First-principles data

r²SCAN+rVV10 with the gap of G0W0 from r²SCAN, with independent particles gives Ba2CdS3 (#62) (gap: G0W0) a maximum principal long-wavelength index of refraction of 2.20 and a Wemple–DiDomenico oscillator energy of 7.2 eV.